First-principles data

CrMn2SnC(001) (space group P4/mmm, No. 123) by RPBE => CH3 adsorption energy using the revised PBE functional of Hammer, Hansen and Nørskov 1.16 eV